{"compound": "hafnium germanide Hf₂Ge", "space_group": "No. 140", "method": "DFT (r2SCAN)", "mean energy of a set of vacancies [eV]": 3.32}
{"compound": "CrRh₅ intermetallic", "space_group": "No. 65", "method": "DFT (r2SCAN)", "mean energy of a set of vacancies [eV]": 2.04}
{"compound": "LiZrCu₄ intermetallic", "space_group": "No. 216", "method": "DFT (r2SCAN)", "mean energy of a set of vacancies [eV]": 1.31}
{"compound": "Ni₈Ir intermetallic", "space_group": "No. 139", "method": "DFT (r2SCAN)", "mean energy of a set of vacancies [eV]": 1.42}